Simulation summary

monoclinic RuHCl6 (space group C2/m) was studied in r2SCAN+rVV10, where its nearest-neighbour bond length d(H–Cl) equals 1.56 Å and its nearest-neighbour bond length d(Ru–Cl) equals 2.27 Å. Within r2SCAN+rVV10, rhombohedral Sb2Te3(0001) on a rhombohedral ZnPtF6(01-12) substrate is found to have a W_sep of 0.32 J/m^2, a shortest interfacial contact distance of 2.87 Å and an interface dipole Δ of -1.86 eV. Within DFT-r2SCAN, hexagonal Zr6AlSb2 (space group P-62m) is found to have an average QTAIM atomic volume of Zr of 18.8 Å3, an average QTAIM atomic volume of Al of 23.6 Å3 and an average QTAIM atomic volume of Sb of 32.1 Å3. monoclinic KH4C2PO6 (space group P2_1) was studied in DFT-r2SCAN, where its elastic stiffness constant C11 equals 24.2 GPa, its elastic stiffness constant C12 equals 11.1 GPa, its elastic stiffness constant C13 equals 17.4 GPa, its elastic stiffness constant C22 equals 49.3 GPa, its elastic stiffness constant C23 equals 10.7 GPa and its elastic stiffness constant C33 equals 46.5 GPa. trigonal VRhGa2 (space group P-3m1) was studied in DFT-r2SCAN, where its maximum local magnetic moment equals 1.86 μ_B, its net magnetization equals 0.00 T, its abs(P(E_F)) equals 0.00 % and its min(E_non-FM) − E_FM equals -120 meV per magnetic atom. CuBr2 (space group C2/m) was studied in r2SCAN+rVV10, where its average electron effective mass equals 2.90 m₀. triclinic Cu2NiSnSe4 (space group P1) was studied in DFT-r2SCAN, where its net magnetization equals 0.0 μB/atom. hexagonal SrNi6Ge4 (space group P-6m2) was studied in DFT-r2SCAN, where its 400–700 nm absorption cross section per volume of a sphere in water in the small-particle limit equals 19 μm²/μm³ and its 700–1350 nm absorption cross section per volume of a sphere in water in the small-particle limit equals 6.2 μm²/μm³. tetragonal V4WCr5 (space group P4/mmm) was studied in DFT-r2SCAN, where its d(log moment)/d(log volume) equals 5.24 and its inverse volume compressibility equals 161 GPa. monoclinic La3GaSb (space group P2_1/m) was studied in r2SCAN+rVV10, where its total spin magnetic moment with spin-orbit coupling equals 1.52 μB per formula unit. Within r2SCAN+SOC, triclinic YPSe4 (space group P-1) is found to have a S_undoped(900 K) with DOS scattering of -651 uV/K. Within r2SCAN+U, MnV3(PO4)6 (space group P1) is found to have a m*_DOS (electrons) of 3.6 m₀, a N_c at 300 K of 1.7e+20 cm⁻³, a gap to the next-higher conduction band in the same spin channel of 0.02 eV, a ΔE from CBM to opposite-spin CBM of 0.16 eV, a valence-band hole effective mass of 43 m₀ and a density of states effective mass of holes of 11 m₀. Within DFT-r2SCAN, ScAg3Au (space group Cm) is found to have an occupation n_3d per Sc atom of 1.9, a Sc 3d-band center vs. E_F (occupied states) of -2.31 eV, an occupation n_4d per Ag atom of 9.8, an Ag 4d-band center vs. E_F (occupied states) of -5.05 eV, an occupation n_5d per Au atom of 9.7 and an Au 5d-band center vs. E_F (occupied states) of -4.80 eV. Within dielectric-dependent PBE0, a-Al0.8Si0.2O1.37N0.15 deposited on GaN (remark: a learned potential made the glass) is found to have a computed band gap of the dielectric of 7.020 eV. Within DFT-HSE06, a Sr–In defect pair (Sr_Hf–In_Hf) in monoclinic HfO2 (space group P2_1/c) (remark: shallow levels aren't counted) is found to have a lowest charge at which the defect is stable of -3 e. orthorhombic Ti5Ru6Sb (space group Immm) was studied in DFT-HSE06 (remark: doubtful: it includes the strain energy of another functional's geometry), where its formation energy per atom equals -0.9 eV per atom.